{"compound": "Re2MoSe4", "space_group": "P1, no. 1", "system": "arsenic on the selenium site", "method": "r²SCAN+rVV10, against HSE06's band edges", "distance of the deepest charge transition level from the closer band edge [eV]": 0.49, "acceptor charge transition level referenced to the VBM [eV]": 0.49, "defect capture barrier Eb (classical) [eV]": 4.32, "E_peak of the acceptor emission [eV]": 1.09}